Computed values

hexagonal Li3P in No. 194, silicon dopant on a phosphorus site
functional: r2SCAN with HSE06 band edges
emission width at 300 K (hole capture at charge -1): 0.29 eV

rhombohedral Ca3Ta3NbN8 in No. 166
functional: DFT-r2SCAN
volume: 12.6 Å³ per atom

orthorhombic Bi3TiO7 in No. 20
functional: DFT-HSE06
hole mass in the heaviest direction: 1.4 m_e
hole density of states mass: 0.42 m_e
effective density of valence states at 300 K: 6.9e+18 per cm³

triclinic Rb3TlSi2Se6 in No. 1
functional: DFT-PBEsol
volume: 31.9 Å³ per atom

tetragonal CdZn4Se5 (001) in No. 119, half a layer of Cd termination above Se
functional: DFT-r2SCAN
tensile surface stress averaged over directions: -0.1 N/m

tetragonal ScAg2Sn in No. 123
functional: DFT-r2SCAN
elastic constant (C11): 130 GPa
elastic constant (C12): 77.0 GPa
elastic constant (C13): 64.2 GPa
elastic constant (C33): 115 GPa
elastic constant (C44): 35.9 GPa
elastic constant (C66): 53.2 GPa

monoclinic La4GeAs2S in No. 10
functional: r2SCAN+rVV10
field gradient Vzz (Ge): -1.57 ×10²¹ V/m²
field gradient's asymmetry (Ge): 0.96
quadrupole coupling size (Ge): 7.46 MHz
highest NQR line (Ge): 1.14 MHz
field gradient Vzz (S): -0.94 ×10²¹ V/m²
field gradient's asymmetry (S): 0.59

monoclinic Y3Pt2Si4 in No. 12
functional: DFT-r2SCAN
reflectance (450 nm): 34 %
reflectance (550 nm): 45 %
reflectance (633 nm): 53 %
reflectance (650 nm): 53 %

La2ZrN2Se2 in I4/mmm
functional: MGGAC
remark: doubtful
mean electron mass: 0.33 electron masses

monoclinic Rb2SrThO4 in No. 10
functional: DFT-r2SCAN
hole mass (at 6° from [10−1]): 0.79 m_e
hole mass (along [101]): 7.2 m_e
hole mass (along b): 8.2 m_e

triclinic C16H22La2O14P4 in No. 2
functional: r2SCAN+rVV10 shifted to the HSE06 gap
onset of direct absorption at 1 per μm: 4.93 eV
calculated onset above band gap: 0.01 eV
onset of direct absorption at 10 per μm: 5.19 eV
direct absorption at 589 nm: 0.00 per μm
efficiency of an ideal solar cell 0.5 μm thick by direct absorption: 0.0 %

rhombohedral YMgZn17 in No. 160
functional: DFT-r2SCAN
volume: 15.4 Å³ per atom

rhombohedral Ni6PdPt12 in No. 148
functional: DFT-r2SCAN
mean Bader basin volume (Ni): 10.2 Å³
mean Bader basin volume (Pd): 13.3 Å³
mean Bader basin volume (Pt): 16.1 Å³

monoclinic Rb2Sr2TeO6 in No. 12
functional: DFT-r2SCAN
energy above hull: 43 meV/atom
cohesive energy: 4.32 eV/atom
density: 4.50 g/cm³
formation energy with spin-orbit coupling: -2.093 eV/atom

luzonite-type InGa3As4
functional: r2SCAN+rVV10
remark: without LO-TO splitting
top optical phonon: 255 cm⁻¹

LuNi5 in P6/mmm
functional: DFT-r2SCAN
resistivity times mean free path along worst axis: 11.3 ×10⁻¹⁶ Ω m²
spin polarisation of current: 9 %

Ac2WMoN6 in P4mm
functional: DFT-r2SCAN
calculated band gap: 0.00 eV

Bi4Si3O12 in I-43d, S substituting for O, 1 in 24
functional: DFT-HSE06
lattice constant a: 10.49 Å
mean distance from the doped site to its nearest neighbour: 2.104 Å
change in volume per atom: 3.751 %

Pnma Sb2S3(100)/P42/mnm CoF2(100) heterojunction
functional: r2SCAN+rVV10 with HSE06 band edges
valence offset (film less substrate): 0.995 eV
conduction offset (film less substrate): -2.19 eV

orthorhombic Tl3VSe2S2 in No. 42
functional: r2SCAN+rVV10
energy above hull: 0.0 meV/atom
cohesive energy: 3.62 eV/atom
density: 6.65 g/cm³
formation energy with spin-orbit coupling: -0.625 eV/atom

Ti2Rh in I4/mmm, -3.6% biaxial strain in the (001) plane
functional: AM05
remark: without LO-TO splitting
top optical phonon: 352 cm⁻¹

trigonal Ba2Sc3GaO8 in No. 143
functional: DFT-PBEsol
lowest optical phonon at the zone centre (negative if imaginary): -112.4 cm⁻¹

monoclinic V2(SO4)3 in No. 15
functional: r2SCAN+U
remark: without LO-TO splitting
top optical phonon: 1375 cm⁻¹

L12 PdAu3 in No. 221
functional: DFT-r2SCAN
states at Fermi level with spin-orbit coupling: 0.32 per eV per atom